DFT results

With r2SCAN, we obtain for Gd2MoO6 (space group C2/c) (at 300 K) a cubic force at classical thermal amplitudes (% of harmonic) of 14, a percentage of the inverse lifetime of heat-carrying phonons due to four-phonon collisions of 5 and a percentage of lattice thermal conductivity from wave-like tunnelling of 20. With r2SCAN, we obtain for Hf2ZrNi4As4 (space group Pm) (at 600 K) a cubic force at classical thermal amplitudes (% of harmonic) of 23, a percentage of the inverse lifetime of heat-carrying phonons due to four-phonon collisions of 7 and a percentage of lattice thermal conductivity from wave-like tunnelling of 10. Calculations on Mg2InPN4 (space group Pmn21) (at 300 K) with r2SCAN yield a cubic force at classical thermal amplitudes (% of harmonic) of 13, a percentage of the inverse lifetime of heat-carrying phonons due to four-phonon collisions of 2 and a percentage of lattice thermal conductivity from wave-like tunnelling of 1. With r2SCAN, we obtain for SnNb2O6 (space group R3m) (at 300 K) a cubic force at classical thermal amplitudes (% of harmonic) of 15, a percentage of the inverse lifetime of heat-carrying phonons due to four-phonon collisions of 15 and a percentage of lattice thermal conductivity from wave-like tunnelling of 58. Calculations on LiBeSb (space group P63mc) (at 300 K) with r2SCAN yield a cubic force at classical thermal amplitudes (% of harmonic) of 20, a percentage of the inverse lifetime of heat-carrying phonons due to four-phonon collisions of 17 and a percentage of lattice thermal conductivity from wave-like tunnelling of 1. With r2SCAN, we obtain for PtIn6Ge2O9 (space group Fm-3m) (at 300 K) a cubic force at classical thermal amplitudes (% of harmonic) of 15, a percentage of the inverse lifetime of heat-carrying phonons due to four-phonon collisions of 19 and a percentage of lattice thermal conductivity from wave-like tunnelling of 21. Calculations on 2H-copper indium oxide (space group P63/mmc) (at 600 K) with r2SCAN yield a cubic force at classical thermal amplitudes (% of harmonic) of 27, a percentage of the inverse lifetime of heat-carrying phonons due to four-phonon collisions of 17 and a percentage of lattice thermal conductivity from wave-like tunnelling of 2. With r2SCAN+U, we obtain for double perovskite Ba2MnMoO6 (at 600 K) a cubic force at classical thermal amplitudes (% of harmonic) of 24, a percentage of the inverse lifetime of heat-carrying phonons due to four-phonon collisions of 22 and a percentage of lattice thermal conductivity from wave-like tunnelling of 27. With r2SCAN, we obtain for Ti4GeSi7 (space group P-1) (at 300 K) a cubic force at classical thermal amplitudes (% of harmonic) of 14, a percentage of the inverse lifetime of heat-carrying phonons due to four-phonon collisions of 5 and a percentage of lattice thermal conductivity from wave-like tunnelling of 5. Calculations on La3YO6 (space group Ia-3) (at 300 K) with r2SCAN yield a cubic force at classical thermal amplitudes (% of harmonic) of 15, a percentage of the inverse lifetime of heat-carrying phonons due to four-phonon collisions of 3 and a percentage of lattice thermal conductivity from wave-like tunnelling of 10. Calculations on BaTm2ZnO5 (space group Pnma) (at 300 K) with r2SCAN yield a cubic force at classical thermal amplitudes (% of harmonic) of 14, a percentage of the inverse lifetime of heat-carrying phonons due to four-phonon collisions of 5 and a percentage of lattice thermal conductivity from wave-like tunnelling of 12. With r2SCAN+rVV10, we obtain for BeSiSb2 (space group I-42d) (at 300 K) a cubic force at classical thermal amplitudes (% of harmonic) of 16, a percentage of the inverse lifetime of heat-carrying phonons due to four-phonon collisions of 19 and a percentage of lattice thermal conductivity from wave-like tunnelling of 0.00. With r2SCAN, we obtain for Mg3MoN4 (space group C2/m) (at 300 K) a cubic force at classical thermal amplitudes (% of harmonic) of 14, a percentage of the inverse lifetime of heat-carrying phonons due to four-phonon collisions of 4 and a percentage of lattice thermal conductivity from wave-like tunnelling of 2. With r2SCAN, we obtain for Sm3NiGaS7 (space group P63) (at 300 K) a cubic force at classical thermal amplitudes (% of harmonic) of 18, a percentage of the inverse lifetime of heat-carrying phonons due to four-phonon collisions of 5 and a percentage of lattice thermal conductivity from wave-like tunnelling of 11. Calculations on NiF3 (space group R-3) (at 300 K) with r2SCAN+U yield a cubic force at classical thermal amplitudes (% of harmonic) of 17, a percentage of the inverse lifetime of heat-carrying phonons due to four-phonon collisions of 6 and a percentage of lattice thermal conductivity from wave-like tunnelling of 2. Calculations on sodalite-type Ca4Al6O12Te (at 300 K) with r2SCAN yield a cubic force at classical thermal amplitudes (% of harmonic) of 15 and a percentage of lattice thermal conductivity from wave-like tunnelling of 23. With r2SCAN, we obtain for Na2Ba2B10O17(OH)2 (space group C2) (at 600 K) a cubic force at classical thermal amplitudes (% of harmonic) of 17, a percentage of the inverse lifetime of heat-carrying phonons due to four-phonon collisions of 28 and a percentage of lattice thermal conductivity from wave-like tunnelling of 53. With r2SCAN+U, we obtain for 8H-barium manganite (space group P63/mmc) (at 600 K) a cubic force at classical thermal amplitudes (% of harmonic) of 20, a percentage of the inverse lifetime of heat-carrying phonons due to four-phonon collisions of 15 and a percentage of lattice thermal conductivity from wave-like tunnelling of 27. Calculations on Li3NbO4 (lithium orthoniobate) (space group Pmn21) (at 600 K) with r2SCAN yield a cubic force at classical thermal amplitudes (% of harmonic) of 24, a percentage of the inverse lifetime of heat-carrying phonons due to four-phonon collisions of 11 and a percentage of lattice thermal conductivity from wave-like tunnelling of 10. With r2SCAN+U, we obtain for BaMn2O(PO4)2 (space group C2) (at 600 K) a cubic force at classical thermal amplitudes (% of harmonic) of 19, a percentage of the inverse lifetime of heat-carrying phonons due to four-phonon collisions of 25 and a percentage of lattice thermal conductivity from wave-like tunnelling of 31. With r2SCAN+U, we obtain for Ni(VO)2(PO4)2 (space group P21/c) (at 300 K) a cubic force at classical thermal amplitudes (% of harmonic) of 14, a percentage of the inverse lifetime of heat-carrying phonons due to four-phonon collisions of 7 and a percentage of lattice thermal conductivity from wave-like tunnelling of 8. With r2SCAN, we obtain for SrPd4O8 (space group R-3m) (at 300 K) a cubic force at classical thermal amplitudes (% of harmonic) of 16, a percentage of the inverse lifetime of heat-carrying phonons due to four-phonon collisions of 4 and a percentage of lattice thermal conductivity from wave-like tunnelling of 4. With r2SCAN, we obtain for ZnBeS2 (space group Cm) (at 300 K) a cubic force at classical thermal amplitudes (% of harmonic) of 18, a percentage of the inverse lifetime of heat-carrying phonons due to four-phonon collisions of 6 and a percentage of lattice thermal conductivity from wave-like tunnelling of 0.00. With r2SCAN, we obtain for La2Zr2O7 (lanthanum zirconate) (space group C2/m) (at 600 K) a cubic force at classical thermal amplitudes (% of harmonic) of 22, a percentage of the inverse lifetime of heat-carrying phonons due to four-phonon collisions of 16 and a percentage of lattice thermal conductivity from wave-like tunnelling of 18.